First-principles data

r2SCAN with HSE06 band edges gives the point defect Pb_Bi in WBi2O6 (space group Pca21, no. 29) (site 4a at 0.02 0.08 0) a zero phonon line (electron capture at charge 0) of 2.36 eV, a relaxation energy (electron capture at charge 0) of 0.93 eV, a mean phonon energy (electron capture at charge 0) of 56 meV, a lower bound on the Huang Rhys factor (electron capture at charge 0) of 16.6, a classical barrier to nonradiative capture (electron capture at charge 0) of 0.55 eV and an emission peak if radiative (electron capture at charge 0) of 1.43 eV. r2SCAN+rVV10 gives Fm-3m Pt(111) on P63/mmc Ti(10-10) a work of separation of 6.32 J/m², a shortest distance across of 2.40 Å and a contact potential of 1.85 eV. DFT-HSE06 gives LiTlPaCl6 (space group P-31c) a calculated band gap of 3.4 eV. r2SCAN+rVV10 with HSE06 band edges predicts that WS2(0001) on top of Bi2GeTe4(0001) has a valence offset (film less substrate) of -0.394 eV. r2SCAN with HSE06 band edges gives Ta3Sb in contact with c-BN(001) (remark: this method failed its lab check) an electron barrier of 3.50 eV and a hole barrier of 2.28 eV. r2SCAN+rVV10 predicts that MnCaBaS3 (space group Cmcm, no. 63) has a volume of 25 Å³/atom. r2SCAN+U gives Ba2MnRuO6 (space group C2/m) a hole mass (along b) of 0.50 m_e and a hole mass (at 18° from c) of 1.4 m_e. DFT-r2SCAN gives the tin 3d core state in Sn3Ba4O10 (space group I4/mmm, no. 139) (reference: white tin, in space group 141) a binding energy from the valence band top of 484.34 eV, a binding energy shift of -0.56 eV, an initial state part of the shift of -2.23 eV and a screening part of the shift of 1.68 eV.